Simulation summary

At the HSE06 hybrid DFT level, the SrAg2Te2(10-11) surface (space group P-3m1, trigonal) (outermost layer Ag, subsurface Te, from the bulk band edges) shows an E_vac − E_CBM of 2.96 eV.
According to a learned potential, amorphous 63.9SiO2–22.4Ta2O5–13.6Sc2O3 (mol%) has a density of 4.231 g/cm3, a total atomic number density of 67.929 atoms/nm³ and a mean coordination of the cations of 4.778.
At the HSEsol level, orthopyroxene MnGeO3 shows a ΔEf of -1.91 eV per atom.
According to r2SCAN meta-GGA, the RuSi4P4(101) surface (space group P1, triclinic) (outermost layer Si, subsurface P) has a work function of 4.76 eV.
According to r²SCAN shifted to the HSE06 gap, La3UO6Cl3 (space group P63/m) has a direct absorption onset at α = 1 μm⁻¹ of 3.37 eV, a computed offset of the absorption onset above the band gap of 0.23 eV, a direct absorption onset at α = 10 μm⁻¹ of 4.28 eV, a direct-transition absorption coefficient α(589 nm) of 0.00 per μm and a photovoltaic efficiency limit of a 0.5 μm film from direct optical transitions of 1.8 %.
According to r2SCAN meta-GGA, Pd3CuAg2 (space group Cmmm, orthorhombic) has an imaginary part of the dielectric constant due to interband transitions at 3 eV of 9.7 and an imaginary part of the dielectric constant due to interband transitions at 5 eV of 4.8.
At the r²SCANh level, RaSr3Zr4O12 (space group I4mm) (remark: without LO-TO splitting) shows a maximum zone-center phonon frequency (no LO-TO splitting) of 797 cm⁻¹.
At the r2SCAN meta-GGA level, CuScS2 (space group P3m1) shows an effective mass of conduction electrons within the a–b plane of 0.80 m_e and an electron effective mass along the c axis of 1.0 m_e.
According to r2SCAN meta-GGA, Lu on top of CdTe(001) has an energy per unit interface area of -1.38 J/m^2.
At the r2SCAN meta-GGA level, MoRh6Pt2 (space group C2/m, monoclinic) shows a Bader partial charge averaged over Mo sites of 1.15 e, a Bader partial charge averaged over Rh sites of -0.03 e and a Bader partial charge averaged over Pt sites of -0.47 e.
According to r²SCAN+rVV10, P-6m2 TaN(10-11) on P-6m2 NbN(10-11), fit 2 has a work of separation (WoS) of 5.72 J/m^2, a minimum interfacial distance of 2.21 Å and a work function of the film minus that of the substrate of 0.598 eV.
According to r²SCAN+rVV10 and r²SCAN, CaAu2F12 (space group C2, monoclinic) has a centre of the most intense infrared absorption band of 569 cm⁻¹, an integrated intensity of the strongest infrared absorption band of 530 km/mol, a combined IR intensity of all vibrational modes of 2465 km/mol and an ωLO,max of 677 cm⁻¹.
At the r²SCAN+rVV10 level, Sr8CuN2 (space group C2/m, monoclinic) (remark: metallic, and in good metals electrons carry most of the heat) shows a ratio of bulk to shear moduli (K/G) of 3.10, a P-wave velocity VP of 2.43 km s⁻¹, a shear sound velocity of 1.16 km s⁻¹, an average acoustic velocity of 1.30 km s⁻¹, a Debye temperature of 111 K and a lower limit of lattice thermal conductivity of 0.22 W/mK.
At the r2SCAN meta-GGA level, SrRhTeO6 (space group P-31c) shows a tellurium electric field gradient (Vzz) of 9.25 ×10²¹ V/m², an asymmetry parameter of the electric field gradient at Te of 0.17, an oxygen electric field gradient (Vzz) of -11.5 ×10²¹ V/m², an asymmetry parameter of the electric field gradient at O of 0.74, an O quadrupolar coupling magnitude of 7.14 MHz and a highest-frequency O NQR line of 1.97 MHz.
According to HSE06 hybrid DFT, Mo3Si5Ge (space group C2) (remark: doubtful) has a direction-averaged hole mass mh (harmonic mean) of 0.481 m_e.
At the r2SCAN meta-GGA level, Hf6BP2 (space group P-62m, hexagonal) shows an unscreened plasma frequency of 2.68 eV, a Fermi velocity vF (rms) of 4.57 ×10⁵ m/s, a figure of merit ρ0λ of 32.5 ×10⁻¹⁶ Ω m², a smallest intraband plasma frequency of 1.49 eV, a Drude plasma energy (maximum over directions) of 4.14 eV and an electrical resistivity times electron mean free path (ρ·λ) for transport along the best axis of 14.1 ×10⁻¹⁶ Ω m².
At the r2SCAN meta-GGA level, LaAlSn2 (space group P4/mmm, tetragonal) shows an incompressibility of 61 GPa.
At the r2SCAN meta-GGA level, InGa2AsSb2 (space group P3m1, trigonal) shows an a-axis lattice constant of 4.333 Å, a lattice constant c of 10.67 Å, a density of 5.482 g/cm3, an avg. NN distance rNN of 2.628 Å, a smallest first-neighbour distance of arsenic of 2.599 Å and a maximum first-shell bond length around arsenic of 2.639 Å.
At the r²SCAN+rVV10 shifted to the HSE06 gap level, KInNbCl6 (space group P-31c) shows a n(0) of 2.20, a high-frequency dielectric constant of 4.82, a real refractive index (589 nm) of 1.88, an optical anisotropy Δn in the long-wavelength limit of 0.524, a birefringence at a wavelength of 589 nm of 0.306 and a direct absorption onset at α = 1 μm⁻¹ of 1.30 eV.
According to r2SCAN meta-GGA, P(Si)-Al(Si) in hafnon (HfSiO4) has a metastable acceptor ionization energy (0/−) of 5.97 eV.
According to r2SCAN meta-GGA, Bi6GaO12 (space group R-3) has a Ga quadrupolar coupling magnitude of 9.09 MHz and a highest-frequency Ga NQR line of 4.54 MHz.
At the r²SCAN + spin-orbit coupling level, electrons in Ba2SrAl2As4 (space group C2/m) (remark: The undoped crystal's own electrons and holes change the coefficient by 10 μV/K or more up to 10¹⁸ per cm³ at 600 K and up to 10¹⁹ at 900 K, and the second set's often at heavier doping and lower temperature too. Those values hang on the gap, and on giving electrons and holes the same relaxation time. r2SCAN usually makes a gap too narrow. HSE06 gives these bands a gap of 0.76 eV) shows a thermopower at 900 K for a doping level of 1e+18 cm⁻³ of -189 μV/K, a thermopower at 900 K for a doping level of 1e+19 cm⁻³ of -314 μV/K, a thermopower at 900 K for a doping level of 1e+20 cm⁻³ of -185 μV/K and a thermopower at 900 K for a doping level of 1e+21 cm⁻³ of -54 μV/K.
At the BEEF-vdW level, Ga2BiSb2 (space group Cmc21) shows a net magnetic moment μ of 0.00 μB/atom.
At the r2SCAN meta-GGA level, TiCu2P2 (space group P-3m1, trigonal) shows a TCR at room temperature of 0.39 % per K, a ρ(77 K) of 3.3 μΩ·cm, a 8 nm wire resistivity at room temperature along the best of three axes of 49 μΩ·cm, a current-weighted MFP at room temperature of 13 nm, a τ_Drude (300 K) of 27 fs and an electronic part of the thermal conductivity at room temperature derived from the electrical resistivity via the W–F law of 25 W/mK.
At the r²SCAN with HSE06 band edges level, Ti on Nb's site in Ca2LaNbO6 (space group R3) shows a zero-phonon line for electron capture in charge state 0 of 3.98 eV, a Franck-Condon shift dFC for capture of an electron by a center of charge 0 of 1.25 eV, an average phonon energy for electron capture in charge state 0 of 60 meV, a lower limit on the Huang–Rhys factor for electron capture by a center of charge 0 of 20.9, a classical barrier for electron capture by multiphonon emission at a center of charge 0 of 1.49 eV and an Eem (radiative e⁻ capture, initial charge 0) of 2.73 eV.
At the r2SCAN meta-GGA level, the point defect Zr(La) in LaCuO3 (space group Ama2, orthorhombic) (1 in 8) shows a total magnetic moment per cell of 1 μ_B and a highest spin magnetic moment among all atomic sites of 0.275 μ_B.
At the r²SCAN+rVV10 level, the TiW(110) [bcc (110)]/ErMg(110) interface shows a work of separation (WoS) of 3.04 J/m^2, a minimum interfacial distance of 2.95 Å and a work function of the film minus that of the substrate of 0.815 eV.
According to r²SCAN with HSE06 band edges, the point defect V(In) in ScInS2 (space group R-3m, rhombohedral) (in the growth that favours it most) has a formation energy ΔEf with the Fermi level at the center of the bandgap of -0.33 eV.
At the r2SCAN meta-GGA level, ZnIn2Ga3 (space group Cm, monoclinic) shows a 44 component of the elastic stiffness tensor in Voigt notation of 25.6 GPa, a 55 component of the elastic stiffness tensor in Voigt notation of 10.0 GPa, a 66 component of the elastic stiffness tensor in Voigt notation of 5.5 GPa, a 15 component of the elastic stiffness tensor in Voigt notation of 2.0 GPa, a 25 component of the elastic stiffness tensor in Voigt notation of 1.3 GPa and a 35 component of the elastic stiffness tensor in Voigt notation of 4.1 GPa.
At the r2SCAN meta-GGA level, Ti5CrGa2 (space group P-4m2, tetragonal) (remark: metallic, and in good metals electrons carry most of the heat) shows a ratio of bulk to shear moduli (K/G) of 1.75, a P-wave velocity VP of 5.99 km s⁻¹, a shear sound velocity of 3.41 km s⁻¹, an average acoustic velocity of 3.79 km s⁻¹, a Debye temperature of 449 K and a lower limit of lattice thermal conductivity of 1.1 W/mK.
According to r²SCAN+rVV10, TiF4 (space group C2/c, monoclinic) has a F_vib including zero-point energy at 50 K of 60 meV/atom, a F_vib including zero-point energy at 100 K of 58 meV/atom, a F_vib including zero-point energy at 200 K of 45 meV/atom, a F_vib including zero-point energy at 298 K of 24 meV/atom, a F_vib including zero-point energy at 600 K of -76 meV/atom and a F_vib including zero-point energy at 1000 K of -265 meV/atom.
At the vdW-DF3-opt2 level, a neutral Se-on-Pt antisite (site 1 of 3) in Pt5Se8Te2 (space group P-3m1) (45-atom cell) shows a density of states N(E) averaged over approximately EF ± 0.4 eV of 0.307 states/eV per atom.